First-principles data

Q: What does DFT (r2SCAN) give for BaCuV2O7 in Pnma?
A: The magnetic moment at the Cu site is 0.68 Bohr magnetons.

Task: estimate the DFT (r2SCAN) result for MgVNi2 in P4/mmm.
Answer: Im ε_inter at ħω = 0.5 eV 59, Im ε_inter at ħω = 0.75 eV 38, Im ε_inter at ħω = 1 eV 33, Im ε_inter at ħω = 1.25 eV 32, Im ε_inter at ħω = 1.5 eV 25 and Im ε_inter at ħω = 2 eV 23

Q: What does DFT-PBEsol give for RuNi5Si6 in Pmm2?
A: The E_f is -0.56 eV per atom.

Q: What does hybrid DFT (HSE06) give for Na2AgRuF8 in Cmmm?
A: The calculated min. direct gap is 1.39 eV.

Q: What does DFT-PBEsol give for CaCu4P2 in R-3m?
A: The mean density of states in a window of roughly ±0.2 eV centred on EF is 0.208 states/eV per atom.

Task: estimate the DFT (r2SCAN) result for CaBe2P2 in P-3m1.
Answer: DOS effective mass md* of the conduction band 2.7 m_0, NC (300 K) 1.1e+20 per cm³, energy distance from the lowest conduction band to the next 1.01 eV, hole effective mass 0.35 m_0, mh* (DOS) 0.67 m_0 and effective valence band density of states (300 K) 1.4e+19 per cm³

Q: What does r2SCAN+rVV10 give for Ba2SnTe2F2 in P-4m2?
A: The DOS effective mass md* of the conduction band is 1.9 m_0, the NC (300 K) is 6.7e+19 per cm³, the energy distance from the lowest conduction band to the next is 0.00 eV, the hole effective mass is 1.0 m_0, the mh* (DOS) is 3.4 m_0 and the effective valence band density of states (300 K) is 1.5e+20 per cm³.

Q: What does DFT (r2SCAN) give for a hole trapped by its own lattice distortion in BeZnSn2As4 in I-4 (remark: no self-trapped carrier was found)?
A: The energy gain upon self-trapping is 0.00 eV.

Task: estimate the DFT (r2SCAN) result for W3Mo in P2/m (remark: metallic, and in good metals electrons carry most of the heat).
Answer: κe (Wiedemann–Franz, 300 K) 140 W/(m K), Pugh's ductility index (B/G) 2.03, vl 5.50 km s⁻¹, transverse elastic wave velocity vt 3.00 km s⁻¹, average elastic wave velocity vm 3.34 km s⁻¹, θ_Debye 396 K and minimum lattice thermal conductivity 1.0 W/(m K)

Q: What does DFT (r2SCAN) give for Cu3AsSeS3 in Cm (at 300 K)?
A: The a-axis κph within one 100 nm crystallite is 2.2 W/(m K), the b-axis lattice thermal conductivity of a single 100 nm grain is 2.1 W/(m K) and the c-axis κph within one 100 nm crystallite is 2.0 W/(m K).

Q: What does DFT (r2SCAN) give for Zr3TaN4 in R-3m?
A: The bulk modulus B is 283 GPa.

Q: What does r2SCAN+rVV10 give for Sc5Sb3Te12 in C2/m (no spin)?
A: The density is 5.64 g cm⁻³ and the cohesive energy is 3.90 eV per atom.